Simulation summary

At the r2SCAN+rVV10 level, SrLa4Te5 [C2/m, no. 12] shows a convex hull distance ΔE_hull of 18 meV atom⁻¹, an E_coh of 5.00 eV per atom, a DOS at the Fermi level of 0.55 per eV per atom, a band-structure Sommerfeld coefficient γ_band of 12.9 mJ/(mol K²), a crystal density of 6.22 g/cm3 and a formation enthalpy with spin-orbit coupling of -1.857 eV per atom.
At the r2SCAN level, Y3Au2In2 [Cmmm, no. 65] shows a convex hull distance ΔE_hull of 61 meV atom⁻¹, an E_coh of 4.21 eV per atom, a DOS at the Fermi level of 0.56 per eV per atom, a band-structure Sommerfeld coefficient γ_band of 9.24 mJ/(mol K²), a crystal density of 8.66 g/cm3 and a formation enthalpy with spin-orbit coupling of -0.799 eV per atom.